{"formula": "BaNiSn3", "sg": "I4mm", "case": "+2% biaxial strain in the (001) plane", "xc": "r2SCAN", "lowest optical phonon at the zone centre (negative if imaginary) [cm⁻¹]": 76.01}
{"formula": "Al₂In₂PAsSb₂", "sg": "Cm, monoclinic", "xc": "r2SCAN", "lowest optical phonon at the zone centre (negative if imaginary) [cm⁻¹]": 39.34}
{"formula": "Rb₅AgC₂O₆F₂", "sg": "Pm, monoclinic", "xc": "r2SCAN", "lowest optical phonon at the zone centre (negative if imaginary) [cm⁻¹]": -80.84, "mean electronic relative permittivity": 2.427, "long-wavelength refractive index (mean over directions)": 1.558}
{"formula": "CaBiS₂Br", "sg": "C2/m, monoclinic", "xc": "PET-MAD-S 1.6+D3(BJ) (machine-learned potential)", "lowest optical phonon at the zone centre (negative if imaginary) [cm⁻¹]": 31.52, "mean lattice thermal conductivity at 300 K [W/(m K)]": 1.690, "mean lattice thermal conductivity at 300 K with a single isotope of each element [W/(m K)]": 1.697}
{"formula": "intermetallic MoMnFeAl", "sg": "P4mm, tetragonal", "xc": "HSE06", "lowest optical phonon at the zone centre (negative if imaginary) [cm⁻¹]": 176.5}
{"formula": "ilmenite-type MnNiO₃", "sg": "R3̄, rhombohedral", "case": "(0001) in-plane biaxial strain of -1%", "xc": "HSE06", "lowest optical phonon at the zone centre (negative if imaginary) [cm⁻¹]": 196.7}
{"formula": "intermetallic CaNb₂In₄", "sg": "I4/mmm, tetragonal", "xc": "HSE06", "lowest optical phonon at the zone centre (negative if imaginary) [cm⁻¹]": 76.74}
{"formula": "half-Heusler TiPtGe", "case": "(001) in-plane biaxial strain of +1.6%, no out-of-plane cell relaxation", "xc": "PBEsol", "lowest optical phonon at the zone centre (negative if imaginary) [cm⁻¹]": 186.2}
{"formula": "Mg₂Hg₂SSe₃", "sg": "P3m1, trigonal", "xc": "PET-OMAD-S (machine-learned potential)", "lowest optical phonon at the zone centre (negative if imaginary) [cm⁻¹]": 17.75}
{"formula": "Mg3Lu", "sg": "Fm-3m", "xc": "r2SCAN", "lowest optical phonon at the zone centre (negative if imaginary) [cm⁻¹]": 162.0}
{"formula": "CrAg3", "sg": "Pm-3m", "xc": "PBEsol", "lowest optical phonon at the zone centre (negative if imaginary) [cm⁻¹]": 116.5}
{"formula": "hafnium molybdenum sulfide HfMoS₄", "sg": "Pm, monoclinic", "xc": "rVV10", "lowest optical phonon at the zone centre (negative if imaginary) [cm⁻¹]": 92.26}